Calculated properties

DFT-r2SCAN run on SrRu2GeP (space group I4mm), Ge(i)× center, 25-atom supercell, referenced to the pure elements finished: ΔEf = 3.4 eV
r2SCAN+U run on CoInGaO4 (space group Imma) finished: asymptotic Curie temperature = -20 K
r2SCAN+rVV10 run on Bi2Se3 (bismuth(III) selenide) (space group P21/m), at 300 kelvin finished: lattice thermal conductivity along the a axis = 0.64 W/mK, lattice thermal conductivity κl in the b direction = 1.3 W/mK, lattice thermal conductivity κl in the c direction = 0.74 W/mK; vs measured: Bi2Se3 (R-3m): thermal conductivity 2.5 W/(m K) (in the basal plane, 300 K), thermal conductivity 0.024 W/(cm K) (298 K, lattice part)
r2SCAN+U run on Rb2FeF4 (space group I4/mmm) finished: maximum integrated spin magnetization within an atomic sphere = 3.44 Bohr magnetons
DFT-r2SCAN run on LiScOSe (space group I-4m2) finished: valence-band hole effective mass within the ab plane = 0.43 mₑ
HSE06 + SOC run on BaY2F8 (BYF) (space group C2/m), free holes (remark: The holes are so heavy that they may hop rather than move in bands, which the calculation assumes) finished: (PF/τ)_max (300 K) = 5.4 ×10¹⁰ W/(m K² s), (PF/τ)_max (600 K) = 4.8 ×10¹⁰ W/(m K² s), (PF/τ)_max (900 K) = 5.6 ×10¹⁰ W/(m K² s)
DFT-r2SCAN run on (010)-oriented MgSiAsP surface (space group Cc), outermost layer P, subsurface Si, from the bulk band edges finished: VBM depth below vacuum = 5.5 eV
r2SCAN+rVV10 run on film of Pb(111) on Pb-terminated PbTiO3(100) (tetragonal perovskite type) (remark: this method failed a lab check: a work of adhesion's change between two substrates) finished: work of separation (WoS) = 0.43 J m-2, work of adhesion (capped at twice the metal surface energy) = 0.43 J m-2, θc = 94 °